According to AMSET without the carriers' screening of phonons (r²SCAN's bands fitted to HSE06's, with spin-orbit coupling), AgMgAuSiTe₄ in I4̄ (temperature: 600, bands: hse06, carriers: electrons, doping: 19) has an electron mobility at 600 K (AMSET) of 153 cm2/V·s, a μ_e (AMSET, 600 K, second-best axis) of 143 cm2/V·s, a relative contribution of polar optical phonons to electron scattering in the pure crystal at 600 K of 93 %, an electron POP scattering rate at 600 K (undoped crystal) of 56.6 per ps, an electron mobility at n = 10¹⁹ cm⁻³ and 600 K (AMSET) of 95 cm2/V·s and an electrical conductivity σ calculated with AMSET for 10¹⁹ cm⁻³ electron doping at 600 K of 153 S/cm.

At the DFT (r2SCAN) level, Li₂MoO₃(TeO₃) in P2₁/c (at a temperature of 300 K) shows a lattice thermal conductivity along the a axis of 2.8 W/m·K, a lattice thermal conductivity along the b axis of 1.9 W/m·K and a κ_ph ∥ c of 2.2 W/m·K.

According to DFT (r2SCAN), NiS2 in Pnnm has a modulus of elasticity in shear of 64.6 GPa, a Young's modulus E of 158 GPa, a Poisson's ratio ν of 0.22, a D_calc of 4.35 g/cm3, a bulk modulus of 93.5 GPa and a universal anisotropy index A^U of 0.19. Experiment gives NiS2 (vaesite, Pa-3) a density of 4.435 g/cm³ (298 K, X-ray cell volume) and a bulk modulus of 109 GPa (linear P-V fit to 4 GPa, static compression).

At the r²SCAN+rVV10 level, Ba₄CuInS₆ in P2₁/c shows an electric field gradient V_zz at Cu of 10.6 ×10²¹ V/m², an EFG asymmetry parameter η at the Cu site of 0.33, a magnitude of the Cu quadrupole coupling constant of 56.6 MHz, a maximum copper nuclear quadrupole resonance (NQR) frequency of 28.8 MHz, an electric field gradient V_zz at In of -2.69 ×10²¹ V/m² and an EFG asymmetry parameter η at the In site of 0.37.

At the r²SCAN with HSE06's shift level, amorphous Hf42Zr30La28 oxide (remark: a learned potential made the glass) shows a theoretical Tauc optical gap of 5.28 eV and a refractive index at 633 nm of 2.092.

At the r²SCAN+rVV10 level, the (101̄4) face of GeAs₂Se₄ in R3̄m (outermost layer half a plane of Ge, subsurface Se, from the bulk band edges) shows a surface electron affinity χ of 4.37 eV.

At the r²SCAN+rVV10 level, TlZnSbCl₆ in P312 shows an electric field gradient V_zz at Sb of 0.79 ×10²¹ V/m², an EFG asymmetry parameter η at the Sb site of 0.00, a magnitude of the Sb quadrupole coupling constant of 10.4 MHz, a maximum antimony nuclear quadrupole resonance (NQR) frequency of 3.12 MHz, an electric field gradient V_zz at Cl of -9.65 ×10²¹ V/m² and an EFG asymmetry parameter η at the Cl site of 0.55.

According to DFT (r2SCAN), Co₂Pt in Immm has a Co 3d contribution to N(E_F) in states per eV per Co atom of 1.12 and a Pt 5d contribution to N(E_F) in states per eV per Pt atom of 0.39.